Simulation summary

Compound & Symmetry & Method & Formation energy [eV per atom] \\
\hline
NiAg2Si & I4/mmm & r2SCAN+rVV10 & 0.2 \\
Ag5Pt2Ba12 & C2/m, No. 12 & r²SCAN & -0.3 \\